{"formula": "hexagonal MgSe₂", "sg": "#194", "xc": "r2SCAN + spin-orbit coupling", "r2SCAN Eg w/ SOC [eV]": 0.23}